First-principles data

Within DFT (PBE), beta′-ZnAg is found to have a volume of the conventional unit cell (2 atoms) of 32.07 Å³ and a volume per atom of 16.04 Å³.
Within r2SCAN meta-GGA, Al<sub>3</sub>GaMg<sub>2</sub>O<sub>8</sub> (No. 160) is found to have a unit-cell volume (hexagonal axes) of 401.2 Å³ and a number of formula units Z of 3.
NbHfCN (No. 123) was studied in PET-OMat-S (machine-learned potential), where its cell volume V (4 atoms) equals 46.75 Å³ and its volume per atom equals 11.69 Å³.
KSm(CO3)2 (R-3) was studied in r2SCAN meta-GGA, where its unit-cell volume (hexagonal axes, Z = 3) equals 439.2 Å³.
Within DFT (PBEsol), Pt<sub>2</sub>Si<sub>3</sub> (No. 194) is found to have a cell volume of 158.0 Å³, a number of formula units Z of 2 and a volume per atom of 15.80 Å³.
Rb4(N3)3I (Im-3) was studied in r2SCAN+rVV10, where its cell volume equals 594.4 Å³ and its number of atoms in the cell equals 28.
Within r2SCAN meta-GGA, cubic Hf<sub>3</sub>N<sub>4</sub> is found to have a unit-cell volume (28 atoms) of 301.8 Å³.
Within r2SCAN meta-GGA, AgNa<sub>3</sub>Ra<sub>2</sub>Si<sub>2</sub>S<sub>8</sub> (No. 3) is found to have a volume of the unit cell of 397.6 Å³ and a number of formula units Z of 1.